1. Sr3Pd8Ag (space group R3m, #160): DFT (r2SCAN) interband part of Im ε(ω) at a photon energy of 0.5 eV 57, interband part of Im ε(ω) at a photon energy of 0.75 eV 34, interband part of Im ε(ω) at a photon energy of 1 eV 35, interband part of Im ε(ω) at a photon energy of 1.25 eV 27, interband part of Im ε(ω) at a photon energy of 1.5 eV 24, interband part of Im ε(ω) at a photon energy of 2 eV 16